Computed values

DD-RSH-CAM predicts that a P_{In} center in InAlP2 (I-42d, No. 122) has a (+2/+1) defect level above the top of the valence band of 1.08 eV, a (+2/+1) defect level below the bottom of the conduction band of 1.40 eV, a (+1/0) defect level above the top of the valence band of 1.40 eV, a (+1/0) defect level below the bottom of the conduction band of 1.07 eV, a (0/-1) defect level above the top of the valence band of 2.10 eV and a (0/-1) defect level below the bottom of the conduction band of 0.37 eV. hybrid DFT (HSE06) predicts that a Bi_{Pt} center in Bi2Pt2O7 (bismuth platinate) (Fd-3m, No. 227) has a (+1/0) defect level above the top of the valence band of 0.84 eV, a (+1/0) defect level below the bottom of the conduction band of 1.25 eV, a (0/-1) defect level above the top of the valence band of 0.87 eV and a (0/-1) defect level below the bottom of the conduction band of 1.22 eV. hybrid DFT (HSE06) predicts that interstitial H in Sb2AsS2 (C2/m) has a (+1/0) defect level above the top of the valence band of 0.64 eV and a (+1/0) defect level below the bottom of the conduction band of 0.00 eV. r2SCAN with HSE06 band edges gives a P_{Cr} center in RbBiCr4O14 (P2_1/c, No. 14) (crystallographic site 4e, x/a = 0.23, y/b = 0.05, z/c = 0.63) a (0/-1) defect level above the top of the valence band of 1.31 eV and a (0/-1) defect level below the bottom of the conduction band of 2.11 eV. hybrid DFT (HSE06) predicts that a V_{Ge} center in K2GeSe3 (P-1, No. 2) (remark: further charges may be stable) has a (+2/0) defect level above the top of the valence band of 0.70 eV, a (+2/0) defect level below the bottom of the conduction band of 1.96 eV, a (0/-2) defect level above the top of the valence band of 2.24 eV and a (0/-2) defect level below the bottom of the conduction band of 0.42 eV. hybrid DFT (HSE06) gives the (Si_{Zr}–Al_{Zr}) defect complex in m-zirconia (remark: the host may rearrange around Al_Zr–Si_Zr(+1)) a (+1/0) defect level above the top of the valence band of 0.65 eV and a (+1/0) defect level below the bottom of the conduction band of 4.56 eV. r2SCAN with HSE06 band edges predicts that S on Hg's site in Mg3HgS4 (Pmn21) has a (-1/-2) defect level above the top of the valence band of 2.23 eV and a (-1/-2) defect level below the bottom of the conduction band of 0.99 eV. r2SCAN+rVV10 with HSE06 band edges gives a Se_{Mo} center in bulk Janus 3R-molybdenum sulfide selenide a (0/-1) defect level above the top of the valence band of 0.59 eV, a (0/-1) defect level below the bottom of the conduction band of 0.79 eV, a (-1/-2) defect level above the top of the valence band of 1.11 eV and a (-1/-2) defect level below the bottom of the conduction band of 0.26 eV. r2SCAN+rVV10 with HSE06 band edges predicts that a Mn_{Zn} center in CsErZnSe3 (Cmcm, No. 63) (remark: 4f levels left out) has a (+1/0) defect level above the top of the valence band of 0.12 eV, a (+1/0) defect level below the bottom of the conduction band of 2.92 eV, a (0/-1) defect level above the top of the valence band of 2.78 eV and a (0/-1) defect level below the bottom of the conduction band of 0.27 eV. r2SCAN with HSE06 band edges predicts that a Pd_{Cu} center in roterbärite (BiCuPdSe3) has a (+1/0) defect level above the top of the valence band of 0.44 eV, a (+1/0) defect level below the bottom of the conduction band of 0.56 eV, a (0/-1) defect level above the top of the valence band of 0.60 eV and a (0/-1) defect level below the bottom of the conduction band of 0.40 eV. DD-RSH-CAM predicts that V on Hf's site in HfO2 (Pca21) has a (+1/0) defect level above the top of the valence band of 1.54 eV, a (+1/0) defect level below the bottom of the conduction band of 5.64 eV, a (0/-1) defect level above the top of the valence band of 2.71 eV, a (0/-1) defect level below the bottom of the conduction band of 4.47 eV, a (-1/-2) defect level above the top of the valence band of 4.90 eV and a (-1/-2) defect level below the bottom of the conduction band of 2.28 eV. DFT (r2SCAN) gives a P_{Ga} center in non-crystalline GaO (atomic ratio Ga:O = 40:60) (site average) (remark: the same calculation in HSE06 failed its lab check; a learned potential made the glass; only 2 of 6 sites gave a value) a (+2/+1) defect level above the top of the valence band of 2.91 eV and a (+1/0) defect level above the top of the valence band of 1.58 eV.